First-principles data

1. CCsN₄O₂ (space group No. 2): r²SCAN energy above hull 674 meV/atom, cohesive energy 4.32 eV/atom, density 3.16 g/cm³
2. AmCuF₆ (space group No. 225): r²SCAN energy above hull 17 meV/atom, cohesive energy 4.30 eV/atom, density 4.93 g/cm³, formation energy with spin-orbit coupling -2.913 eV/atom
3. NiZrSnS3 (space group P21/m): r²SCAN+rVV10 energy above hull 103 meV/atom, cohesive energy 4.96 eV/atom, density 5.00 g/cm³, formation energy with spin-orbit coupling -1.024 eV/atom
4. Rb4OSe (space group Fddd): r²SCAN+rVV10 energy above hull 74 meV/atom, cohesive energy 2.61 eV/atom, density 3.59 g/cm³
5. CmTeF (space group P4/nmm): r²SCAN energy above hull 48 meV/atom, cohesive energy 5.03 eV/atom, density 9.88 g/cm³, net moment 0.00 μB per formula unit, formation energy with spin-orbit coupling -2.683 eV/atom
6. CdHRb₂Sb (space group No. 11): r²SCAN+rVV10 energy above hull 14 meV/atom, cohesive energy 2.03 eV/atom, density 4.04 g/cm³, formation energy with spin-orbit coupling -0.410 eV/atom
7. CsFeLuSe₃ (space group No. 11): r²SCAN+rVV10 energy above hull 30 meV/atom, cohesive energy 4.51 eV/atom, density 5.59 g/cm³
8. Nb2Se9 (space group C2/c): r²SCAN+rVV10 energy above hull 0.0 meV/atom, cohesive energy 4.03 eV/atom, density 5.22 g/cm³
9. Br₈PuRb₂Sr (space group No. 10): r²SCAN+rVV10 energy above hull 101 meV/atom, cohesive energy 3.48 eV/atom, density 4.00 g/cm³, formation energy with spin-orbit coupling -1.882 eV/atom
10. Ca₂Cs₃PaS₆ (space group No. 12): r²SCAN+rVV10 energy above hull 0.0 meV/atom, cohesive energy 4.67 eV/atom, density 4.25 g/cm³, formation energy with spin-orbit coupling -2.006 eV/atom
11. calcium ferrite-type magnesium aluminum oxide: r²SCAN energy above hull 90 meV/atom, cohesive energy 6.06 eV/atom, density 3.95 g/cm³; vs observed: MgAl2O4 (Fd-3m): cohesive energy 6.101 eV per atom, density 3.57 g/cm³
12. C₁₂H₁₃Cl₃O (space group No. 4): r²SCAN+rVV10 energy above hull 159 meV/atom, cohesive energy 4.66 eV/atom, density 1.52 g/cm³
13. NaO₅PZr (space group No. 15): r²SCAN energy above hull 17 meV/atom, cohesive energy 5.98 eV/atom, density 3.65 g/cm³
14. Rb2Rh(CO3)2 (space group C2/m): r²SCAN energy above hull 68 meV/atom, cohesive energy 5.07 eV/atom, density 3.79 g/cm³
15. C₁₄H₁₅N₃ (space group No. 9): r²SCAN+rVV10 energy above hull 158 meV/atom, cohesive energy 4.96 eV/atom, density 1.32 g/cm³
16. DyKSe₄Si (space group No. 4): r²SCAN+rVV10 (remark: 4f levels left out) energy above hull 0.0 meV/atom, density 4.75 g/cm³
17. C₃H₇O₅P (space group No. 14): r²SCAN+rVV10 energy above hull 93 meV/atom, cohesive energy 4.55 eV/atom, density 1.80 g/cm³
18. Ca2Ac3NpN6 (space group P-1): r²SCAN energy above hull 80 meV/atom, cohesive energy 5.28 eV/atom, density 8.34 g/cm³, formation energy with spin-orbit coupling -1.309 eV/atom
19. BC₂CsF₈ (space group No. 11): r²SCAN energy above hull 310 meV/atom, cohesive energy 4.58 eV/atom, density 2.95 g/cm³
20. CaPb2TeO6 (space group P21/c): r²SCAN energy above hull 9 meV/atom, cohesive energy 4.43 eV/atom, density 7.75 g/cm³, formation energy with spin-orbit coupling -1.650 eV/atom; vs observed: CaPb2TeO6 (monoclinic): density 7.888 g/cm³ (X-ray density)
21. MoO₆Sr₂U (space group No. 14): r²SCAN+U energy above hull 0.0 meV/atom, density 6.98 g/cm³
22. Cl₁₈KNb₆U (space group No. 146): r²SCAN+U energy above hull 0.0 meV/atom, density 3.67 g/cm³
23. BaTi6O13 (space group P-1): r²SCAN energy above hull 1 meV/atom, cohesive energy 6.72 eV/atom, density 4.56 g/cm³
24. SbSI (antimony sulfide iodide) (space group No. 62): r²SCAN+rVV10 energy above hull 37 meV/atom, cohesive energy 2.78 eV/atom, density 4.75 g/cm³, formation energy with spin-orbit coupling -0.328 eV/atom; vs observed: density 5.33 g/cm³ (308 K, X-ray); SbSI (phase not stated): formation enthalpy -25.4 kcal/mol (vapour pressure measurement)